First-principles data

[r2SCAN] ThCaRb2Se4 (space group P2/m, #10): average distance between Rb and its 6 nearest neighbours = 3.469 angstrom